Li3Ba2US6 in C2/m; r2SCAN+rVV10; average Bader charge of Li: 0.90 e; average Bader charge of Ba: 1.48 e; average Bader charge of U: 2.17 e; average Bader charge of S: -1.30 e
Rb4CoSi2O7 in P-1; HSE06; calculated smallest direct band-gap energy Eg,dir: 3.89 eV
SrBi5O9 in P1; r2SCAN+rVV10; shear elastic modulus: 22.3 GPa; elastic modulus (E): 59.0 GPa; Poisson ratio: 0.32; D_calc: 8.27 g/cm^3; inverse volume compressibility: 52.5 GPa; universal elastic anisotropy index: 1.8
Cu2CdGeTe3S in Cm, valence-band holes; HSE06 with spin–orbit coupling; 600 K Seebeck coefficient when doped to 1e+18 carriers per cubic centimeter: 511 μV/K; 600 K Seebeck coefficient when doped to 1e+19 carriers per cubic centimeter: 321 μV/K; 600 K Seebeck coefficient when doped to 1e+20 carriers per cubic centimeter: 166 μV/K; 600 K Seebeck coefficient when doped to 1e+21 carriers per cubic centimeter: 78 μV/K